First-principles data

[BEEF-vdW] Mo2V2S3Se5 (space group Pm), Bi substituting for V (site 2 of 2), 1 in 4 (remark: doubtful): net spin magnetisation per cell = 0.977 Bohr magnetons
[DFT (r2SCAN)] LiAgAl2Se4 (space group I-4, #82), neutral Ag_Al (site 1 of 2), 32-atom supercell (remark: doubtful: the moment doesn't fit the electron count, so bands are partly filled on this k-mesh): net spin magnetisation per cell = 1.349 Bohr magnetons, largest single-site spin moment (m_max) = 0.179 Bohr magnetons
[DFT (PBEsol)] Cs2SiF6 (space group Fm-3m, #225), Al_Si, 1 of 4 replaced: net spin magnetisation per cell = 0.995 Bohr magnetons, largest single-site spin moment (m_max) = 0.135 Bohr magnetons
[r2SCAN+rVV10] Cd2MnHgTe4 (space group Pmm2), Bi substituting for Mn, 1 in 4 (remark: doubtful: the moment doesn't fit the electron count, so bands are partly filled on this k-mesh): net spin magnetisation per cell = 4.838 Bohr magnetons, largest single-site spin moment (m_max) = 4.474 Bohr magnetons
[DFT (PBEsol)] Ag2InBSe4 (space group I-4), Ti substituting for In, 1 in 4: net spin magnetisation per cell = 0.948 Bohr magnetons, largest single-site spin moment (m_max) = 0.744 Bohr magnetons
[DFT (r2SCAN)] Mg2SiO4 (space group Cmc2_1, #36), Rh_Si, 1 of 6 replaced: net spin magnetisation per cell = 1 Bohr magnetons, largest single-site spin moment (m_max) = 0.513 Bohr magnetons
[vdW-DF2] Mg3Nb6O11 (space group P-3m1, #164), Se_Mg (6-fold site), 1 of 6 replaced (remark: doubtful: the cell isn't fully relaxed): net spin magnetisation per cell = 1.995 Bohr magnetons, largest single-site spin moment (m_max) = 0.136 Bohr magnetons
[DFT (PBEsol)] LiNbO3 (space group Pm, #6), Hf_Nb, 1 of 6 replaced (remark: doubtful: the moment doesn't fit the electron count, so bands are partly filled on this k-mesh): net spin magnetisation per cell = 0.534 Bohr magnetons, largest single-site spin moment (m_max) = 0.102 Bohr magnetons
[DFT (PBEsol)] Zn4P6N12O (space group I-43m, #217), In_Zn, 1 of 8 replaced: net spin magnetisation per cell = 1 Bohr magnetons, largest single-site spin moment (m_max) = 0.176 Bohr magnetons
[DFT (PBEsol)] Li4NbFe3O12 (space group P2, #3), Mn_Fe (site 2 of 3), 1 of 6 replaced (remark: not the ground state): net spin magnetisation per cell = 17 Bohr magnetons, largest single-site spin moment (m_max) = 2.141 Bohr magnetons
[TASK] BeY3CrS7 (space group P6_3, #173), P_S (site 2 of 3), 1 of 14 replaced (remark: not the ground state): net spin magnetisation per cell = 5 Bohr magnetons, largest single-site spin moment (m_max) = 3.228 Bohr magnetons
[AM05] Pb4F7I (space group Cmcm, #63), neutral I_Pb (8-fold site), 24-atom supercell (remark: doubtful: the cell's symmetry or starting geometry may have kept it from a lower structure): net spin magnetisation per cell = 3 Bohr magnetons, largest single-site spin moment (m_max) = 1.896 Bohr magnetons